Simulation summary

formula & space group & functional & result \\
\hline
corundum V$_2$O$_3$ & R$\bar{3}$c & DFT (LDA) & unit cell volume (hexagonal axes) 273.6 Å³; number of atoms in the cell 30; volume per atom 9.120 Å³ \\
H8Zn3P2O12 & P21/c & CHGNet 0.3.0 (machine-learned potential) & unit cell volume (50 atoms) 479.1 Å³; volume per atom 9.581 Å³ \\
Ra$_2$Ag$_2$O$_5$ & Pna2$_1$ & r²SCAN+U+rVV10 & unit cell volume (Z = 4) 674.3 Å³ \\
rhombohedral GeSe & R3m & SCAN & unit cell volume (hexagonal axes, 6 atoms) 136.6 Å³; volume per atom 22.77 Å³ \\